Computed values

| compound | symmetry | theory | result |
|---|---|---|---|
| LaNi9Si4 | I4/mcm, #140 | DFT (r2SCAN) | La 5d contribution to N(E_F) in states per eV per La atom 0.63; La 4f contribution to N(E_F) in states per eV per La atom 0.080; Ni 3d contribution to N(E_F) in states per eV per Ni atom 0.68; Si 3p contribution to N(E_F) in states per eV per Si atom 0.40 |
| Ba4CaB3N6 | Im-3m, #229 | DFT (r2SCAN) | Ba 5d contribution to N(E_F) in states per eV per Ba atom 1.55; Ca 3d contribution to N(E_F) in states per eV per Ca atom 1.60; B 2p contribution to N(E_F) in states per eV per B atom 0.36; N 2p contribution to N(E_F) in states per eV per N atom 0.10 |
| Y4SiSbTe2 | P2/m | r²SCAN+rVV10 | Y 4d contribution to N(E_F) in states per eV per Y atom 0.43; Si 3p contribution to N(E_F) in states per eV per Si atom 0.078; Sb 5s contribution to N(E_F) in states per eV per Sb atom 0.002; Sb 5p contribution to N(E_F) in states per eV per Sb atom 0.066; Te 5s contribution to N(E_F) in states per eV per Te atom 0.002; Te 5p contribution to N(E_F) in states per eV per Te atom 0.059 |
| Rh5Pt3 | P4/mmm, #123 | DFT (r2SCAN) | Rh 4d contribution to N(E_F) in states per eV per Rh atom 1.61; Pt 5d contribution to N(E_F) in states per eV per Pt atom 1.00 |